Calculated properties

HSE06 hybrid DFT gives orthorhombic Ta<sub>2</sub>AlW<sub>6</sub>Ti<sub>3</sub> (Imm2) a unit cell volume (24 atoms) of 391.8 Å³. DFT (PBEsol) gives monoclinic BaLaFeBiO<sub>6</sub> (Cm) a unit cell volume (20 atoms) of 280.5 Å³.